First-principles data

## Ga5CrNb12C6 (space group P-62m), double counting: fixed, bands: r2scan, kelvin: 600
r2SCAN+DMFT at 600 K with a fixed double counting, paramagnetic results
DMFT spectral gap in the paramagnetic state: 0.0 eV
instantaneous local moment (DFT+DMFT): 2.72 Bohr magnetons

## Sn3Co2Mn (space group Cmmm)
r2SCAN+DMFT at 600 K with a fixed double counting, paramagnetic results
DMFT spectral gap in the paramagnetic state: 0.0 eV
highest DMFT-calculated instantaneous local moment along the quantization axis: 3.21 Bohr magnetons
long-time local moment from DMFT: 2.94 Bohr magnetons